YbAg2Sn in Fm-3m
functional: DFT (r2SCAN)
energy above the convex hull: 67 meV/atom
atomisation energy per atom: 3.13 eV/atom
DOS(E_F): 0.43 per eV per atom
bare electronic specific heat coefficient γ: 4.04 mJ/(mol K²)
density: 9.97 g cm⁻³
spin-orbit-corrected formation energy per atom: -0.370 eV/atom